First-principles data

Q: What does r2SCAN+rVV10 give for NaCePo₂ (space group R3̄m) (remark: One compound that might be among its lowest competing phases, Ce10Po19 (structure by analogy, space group P4_2/n, with 58 atoms in its primitive cell), went uncalculated, so the energy above the hull may be too low)?
A: The E_above_hull is 0.0 meV atom⁻¹.

Q: What does DFT (r2SCAN) give for MgMnZrS$_{4}$ (space group Imma)?
A: The E_above_hull is 45 meV atom⁻¹, the E$_{coh}$ is 4.73 eV/atom and the ρ$_{calc}$ is 3.29 g/cm^3.

Q: What does r2SCAN+U+rVV10 give for RbCuMn$_{2}$Cl$_{8}$ (space group P$\bar{3}$)?
A: The E_above_hull is 89 meV atom⁻¹ and the ρ$_{calc}$ is 3.08 g/cm^3.

Task: estimate the r2SCAN+rVV10 result for glycine silver nitrate (space group P2₁/c, monoclinic).
Answer: E_above_hull 376 meV atom⁻¹, E$_{coh}$ 4.15 eV/atom and ρ$_{calc}$ 3.00 g/cm^3